Calculations on NiPdIn4 (P4/mmm) with HSE06 (remark: doubtful) yield a DOS within ~0.4 eV of EF of 0.308 states/eV per atom.
Calculations on MoRh3 on top of diamond(001) with r2SCAN with HSE06 band edges (remark: this method failed its lab check) yield an electron Schottky barrier of 4.28 eV and a hole Schottky barrier of 1.02 eV.
Calculations on Ag2N2C2SO (Pm) with rev-vdW-DF2 yield a bulk modulus B0 of 15 GPa.
With r2SCAN, we obtain for Na2GaAlO4 (I-4) a lattice parameter along the a axis of 5.089 angstrom, a unit cell dimension c of 7.715 angstrom, a theoretical density of 3.436 g cm⁻³ and a mean nearest-neighbour distance of 1.917 angstrom.
With r2SCAN+rVV10 with HSE06 band edges, we obtain for a vacancy on the selenium sublattice (VSe) in Sr2TbAlSe5 (Cmc21) (Wyckoff position 4a (0, 0.5, 0.91)) (remark: further charges may be stable) a zero-phonon line energy E_ZPL for capture of a hole by the defect with charge +1 of 1.24 eV, an E_rel (h⁺ capture at q = +1) of 1.09 eV, an average phonon energy ⟨ħω⟩ for hole trapping at a defect of charge +1 of 19 meV, a lower limit on the Huang–Rhys factor for hole capture by a center of charge +1 of 56.7 and a classical barrier ΔEb for non-radiative hole capture in the +1 charge state of 0.01 eV.
Calculations on ordered Mg0.5Cd0.5Te (Cm) with r2SCAN + spin-orbit coupling yield a valence-band spin-splitting energy of 0.00 meV, a VB spin-splitting coefficient α of 0.12 eV Å, a spin splitting ΔCB of 0.00 meV and a conduction band spin splitting parameter αc of 0.08 eV Å.
Calculations on bonshtedtite (Na3Fe(CO3)(PO4)) with r2SCAN+U yield a site-averaged Fe spin moment (incl. induced contributions) of 4 μB.
With r2SCAN+U, we obtain for Sr2UAmO6 (P21/c) an average volume of strontium atoms by Bader partitioning of 17.2 Å3, an average volume of uranium atoms by Bader partitioning of 15.4 Å3, an average volume of americium atoms by Bader partitioning of 17.7 Å3 and an average volume of oxygen atoms by Bader partitioning of 15.3 Å3.
With r2SCAN+rVV10, we obtain for C2H10N12O (P-1) a me* of 7.00 mₑ.
With r2SCAN, we obtain for AgAsO4 (C2/c) an energy above the ground-state hull of 75 meV/atom, an atomization energy per atom of 3.61 eV atom⁻¹ and a theoretical density of 4.56 g cm⁻³.
Calculations on Cs2Cu2MgBr6 (C2/m) with r2SCAN + spin-orbit coupling yield a bandgap (r2SCAN, SOC included) of 1.64 eV.
With HSE06, we obtain for L21 MnCo2Al ((001) biaxial strain, ε = +1.6%) a DOS within ~0.2 eV of EF of 0.377 states/eV per atom, a spin polarization around the Fermi energy of -30.90 % and a maximum spin magnetic moment on a single atom of 4.000 μB.